First-principles data

r²SCAN run on Ge3Ir2Te3 (space group No. 148) finished: calculated least direct gap = 0.86 eV, calculated band gap with spin-orbit coupling = 0.85 eV
HSE06 run on SrCaW2O8 (space group I-4) finished: calculated least direct gap = 5.87 eV
HSE06 run on high-temperature clinoenstatite (magnesium metasilicate) finished: calculated least direct gap = 6.74 eV, calculated band gap with spin-orbit coupling = 6.58 eV [observed: MgSiO3 (enstatite, Pbca): band gap = 8.8 eV (300 K, normal-incidence specular reflectance)]
HSE06 run on In3HfF9 (space group No. 9) finished: calculated least direct gap = 3.19 eV, calculated band gap with spin-orbit coupling = 2.99 eV, calculated least direct gap with spin-orbit coupling = 3.17 eV